Computed values

α-manganese molybdate
functional: BEEF-vdW
m_spin(Mn): 4.10 Bohr magnetons

MnPd (space group Pm-3m)
functional: PBE0
m_spin(Mn): 4.39 Bohr magnetons
experiment: MnPd (P4/mmm): ordered moment = 4.4 μB (for Mn, neutron diffraction)